Computed values

Crystal, Symmetry, Case, Functional, Remark, Result
YMg30CrO32, "P4/mmm, tetragonal", -, r²SCAN+U, -, states at the Fermi level 0.034 per eV per atom
Hf2NiAl3, "P6_3/mmc, hexagonal", -, r2SCAN, -, "sizes of spin moments (with spin-orbit coupling, Hf) 0.33 μB; sizes of spin moments (with spin-orbit coupling, Ni) 0.18 μB; net spin moment (with spin-orbit coupling) 1.33 μB per formula unit"
Cs2CaCrBr6, C2/m, -, r²SCAN+U+rVV10, -, electron mass (along b) 1.4 m_e
Mg3ZnO4, Pm-3m, Mg vacancy, r²SCAN with HSE06 band edges, further charges may be stable, transition level above valence band (-1/-2) 0.58 eV; transition level below conduction band (-1/-2) 3.62 eV
BaYCuS3, "Cmcm, orthorhombic", at 300 K, r2SCAN, -, cubic forces at classical thermal displacements percent of harmonic 19; four phonon percent of heat carrying phonons scattering 13; tunnelling percent of conductivity 6
wurtzite-kesterite CZSiS, -, "P(Si), in the growth that favours it most", r²SCAN with HSE06 band edges, -, formation energy with Fermi level in mid gap 1.34 eV
CuRhO2, "P6_3/mmc, hexagonal", at 600 K, r2SCAN, -, cubic forces at classical thermal displacements percent of harmonic 21; four phonon percent of heat carrying phonons scattering 23; tunnelling percent of conductivity 1
K4AuBi, "C2/c, monoclinic", -, r2SCAN, -, energy above hull 45 meV/atom; cohesive energy 1.94 eV/atom; density 3.86 g/cm³; formation energy with spin-orbit coupling -0.403 eV/atom